Formula & Space group & Theory & Resistivity of a square wire of width 8 nm at 300 K [μΩ·cm] \\
\hline
Hf₅O₂ & C2/c, #15 & DFT (PBEsol) & 104.8 \\